First-principles data

| Formula | Space group | System | measured | Theory | Remark | Net moment [μB/atom] |
|---|---|---|---|---|---|---|
| rock-salt MnO | Fm-3m | - | - | revPBE | in its own antiferromagnetic order | 0.00 |
| monoclinic Tl2CeNp2Se6 | C2/m | - | - | r²SCAN+rVV10 | - | 0.73 |
| tetragonal SrNiOS | P4/nmm | - | - | r2SCAN meta-GGA | - | 0.00 |
| monoclinic VP4O12 | C2/c | - | - | r²SCAN+U | - | 0.00 |
| monazite CePO4 | - | - | - | PBE0 | - | 0.17 |
| Heusler TaCo2Al | - | ε_biax = +2% in the (110) plane, all other strains zero | unstrained TaCo2Al (L2_1, Fm-3m): saturation moment per atom 0.375 μB | vdW-DF-cx | - | 0.45 |
| KAgNpS3 | Cmcm | - | - | r2SCAN meta-GGA | - | 0.50 |
| trigonal Rb4Hf2B7N7F12 | P3 | - | - | r2SCAN meta-GGA | - | 0.00 |